1. tetragonal Ti₂N₂F [I4/mmm, no. 139], double counting: following, bands: r2scan, kelvin: 600, wavelength: 633: r²SCAN+DMFT at 600 K with no U on the anions Eg from paramagnetic DMFT optics 0.0 eV, T_vis of a 10 nm film from DMFT 79 %